compound	symmetry	case	method	remark	result
monoclinic Mn2W2O9	C2/c, monoclinic	-	r²SCAN	-	cell volume per atom 11 Å3/atom
indium monophosphide (InP)	-	interstitial P	r2SCAN+rVV10 with HSE06 band edges	-	(0/-) thermodynamic transition level above the valence band edge 1.32 eV; (0/-) thermodynamic transition level below the conduction band edge 0.09 eV
trigonal MgZn3Se2Te2	P3m1, trigonal	2 GPa	r2SCAN0	-	calculated Eg (direct) 2.756 eV
rhombohedral CaPb3I8	R-3m, rhombohedral	-	r2SCAN+rVV10	-	energy above the convex hull 1 meV per atom; cohesive energy Ec 2.94 eV per atom; ρ 5.54 g cm⁻³; energy of formation including the spin-orbit interaction -0.940 eV per atom
Zn2CoO4	P4122	at 600 K	r2SCAN+U	-	lattice component of thermal conductivity (κl) 5.8 W/(m·K); κ_lat without phonon-isotope scattering 5.9 W/(m·K); lattice thermal conductivity including grain-boundary scattering (100 nm grains) 3.6 W/(m·K); lattice thermal diffusivity (D_lat) 1.5 mm²/s; isochoric volumetric heat capacity 3.81 MJ/(m³ K); heat-capacity-weighted mean anharmonic linewidth relative to frequency (%) 3.7
matlockite-type BaBrF	P4/nmm	-	r2SCAN and r2SCAN+rVV10	-	static dielectric constant κ 8
monoclinic PdGeSe3	C2/m, monoclinic	at a temperature of 600 K	r2SCAN+rVV10	-	phonon frequency below which 50% of the heat is carried for a grain size of 100 nm 58 cm⁻¹; phonon frequency below which 90% of the heat is carried for a grain size of 100 nm 115 cm⁻¹
cubic Cr6GaP	Pm-3, cubic	-	HSEsol	without LO-TO splitting	highest optical phonon frequency at Γ 389 cm⁻¹
monoclinic La2GaAlO6	C2/m, monoclinic	-	r²SCAN	-	cell volume per atom 11 Å3/atom
triclinic Sc3ZnAl7Ge	P-1, triclinic	-	r²SCAN	-	ρ 3.79 g cm⁻³; energy above the lowest-energy combination of other phases 27 meV per atom; cohesive energy Ec 4.00 eV per atom; density of states at the Fermi energy 0.34 per eV per atom
Cmcm LaRh(001) on P63/mmc Zr2N2S(0001)	-	-	r2SCAN+rVV10	this method failed a lab check: work of separation	work of interfacial separation 1.74 J/m²
tetragonal VPd7(100) surface	I4/mmm, tetragonal	7.7 Å thick	r²SCAN	-	specific surface energy 1.8 J/m²
triclinic Ba3GaSe5(010) surface	P-1, triclinic	slab: large	the study of adsorption in HSE06 (starting from r2SCAN+rVV10's structures)	-	Ead of H using HSE06 0.81 eV
K2PbF6	P-3m1	-	r²SCAN	-	energy above the convex hull 0.0 meV per atom; cohesive energy Ec 3.71 eV per atom; ρ 4.63 g cm⁻³; energy of formation including the spin-orbit interaction -2.589 eV per atom
Bi2O2S(021) (Pnnm) covered by GeSe(100) (Pnma)	-	-	r2SCAN+rVV10	-	work of interfacial separation 0.49 J/m²; d_min (film–substrate) 1.92 Å
Ta2Mo	P4/nmm	-	EAM (force field)	-	wavenumber of the lowest-lying optical phonon at the Brillouin zone centre (negative if imaginary) 75.11 cm⁻¹
monoclinic Zn2Ge2SbAs3	C2, monoclinic	-	Boltzmann equation in r2SCAN	-	coherence fraction κC/(κP + κC) at room temperature from r2SCAN BTE calculations 0.64 %; κL anisotropy (max/min) at room temperature from the r²SCAN phonon BTE 1.17; smallest eigenvalue of the κL tensor at room temperature (r2SCAN-BTE) 13.75 W/(m·K); r2SCAN BTE mode-averaged phonon linewidth normalized by frequency at room temperature 0.77 %; directionally averaged lattice thermal conductivity κL at room temperature from the r2SCAN phonon BTE 15.03 W/(m·K)
orthorhombic Pr3Pd6Sb5	Pmmn, orthorhombic	-	r²SCAN	-	minimum palladium–antimony bond distance d_min 2.63 Å; first-neighbor distance r(Pd–Pd) 2.77 Å; minimum praseodymium–antimony bond distance d_min 3.32 Å
orthorhombic C14H10CdN6Zn	Cccm, orthorhombic	-	r2SCAN+rVV10	-	energy above the convex hull 254 meV per atom; cohesive energy Ec 5.03 eV per atom; ρ 1.67 g cm⁻³
orthorhombic La6In5Al	Immm, orthorhombic	-	r²SCAN	-	heat of formation -0.6 eV per atom
triclinic BaCu(SO4)2	P-1, triclinic	-	r2SCAN+U	-	calculated energy band gap 2.4 eV
tetragonal CoGa2Se4	I-4, tetragonal	-	r²SCAN	-	isochoric specific heat capacity (298 K) 0.319 J/(g K)
monoclinic LuScAu2O6	P2/m, monoclinic	-	LDA	doubtful: the gap is so narrow that the bands may be crossed or inverted	calculated energy band gap 0.1 eV
cubic MgCu4In	F-43m, cubic	-	r²SCAN	-	bulk modulus K 114 GPa